{"compound": "delafossite CuCoO₂", "space_group": "R3̄m, rhombohedral", "method": "HSE06", "volume of the unit cell (hexagonal axes) [Å³]": 117.7, "number of formula units Z": 3, "volume per atom [Å³]": 9.810}
{"compound": "Hf₃S₄Se₂", "space_group": "P3m1, trigonal", "method": "optB86b-vdW", "volume of the unit cell [Å³]": 206.6, "number of formula units Z": 1}
{"compound": "A15 Ti₃Au", "method": "r2SCAN", "volume of the unit cell (Z = 2) [Å³]": 131.8}
{"compound": "cadmium metastannate", "space_group": "R32, rhombohedral", "method": "PBEsol", "volume of the unit cell (hexagonal axes, Z = 6) [Å³]": 388.9}
{"compound": "intermetallic ScZrIn₃", "space_group": "P2₁/c, monoclinic", "method": "r2SCAN", "volume of the unit cell [Å³]": 453.0, "number of formula units Z": 4}
{"compound": "tungsten dinitride", "space_group": "P6₄22, hexagonal", "method": "r2SCAN+D3(BJ)", "volume of the unit cell (9 atoms) [Å³]": 185.4}
{"compound": "lanthanum platinum copper germanide (La₂PtCuGe₂)", "space_group": "P6̄m2, hexagonal", "method": "r2SCAN", "volume of the unit cell [Å³]": 136.2, "number of formula units Z": 1}
{"compound": "C6GeSi5", "space_group": "P3m1", "method": "PBEsol", "volume of the unit cell (12 atoms) [Å³]": 131.0, "volume per atom [Å³]": 10.92}
{"compound": "clausthalite (lead selenide)", "method": "PW91", "volume of the unit cell (8 atoms) [Å³]": 239.1}
{"compound": "rock-salt scandium nitride", "method": "r2SCAN", "volume of the unit cell [Å³]": 91.04, "number of atoms in the cell": 8}
{"compound": "La2YAl2", "space_group": "P4/mbm", "method": "r2SCAN", "volume of the unit cell (Z = 2) [Å³]": 304.1}
{"compound": "indium gallium aluminum nitride (In₂GaAl₃N₆)", "space_group": "Cm, monoclinic", "method": "PBE", "volume of the unit cell [Å³]": 300.9, "number of atoms in the cell": 24}